First-principles data

- plumbic oxide (space group Pnnm), under an applied pressure of 1.5 GPa: GGA-PBEsol (remark: doubtful: the cell may not be fully relaxed) min. optical phonon freq. at Γ (imag. as negative) -38.16 1/cm
- Mo2P3 (space group P-6m2): r²SCAN min. optical phonon freq. at Γ (imag. as negative) 146.3 1/cm
- Ta2Ge (space group I4/mmm): r²SCAN min. optical phonon freq. at Γ (imag. as negative) 167.6 1/cm
- Al4P3Sb (space group R3m): GGA-PBEsol min. optical phonon freq. at Γ (imag. as negative) 51.88 1/cm, lattice thermal conductivity (κxx + κyy + κzz)/3 at room temperature 23.04 W/mK, lattice contribution to the thermal conductivity normal to the c axis at room temperature 30.14 W/mK, κl,avg (300 K, no isotope scattering) 23.23 W/mK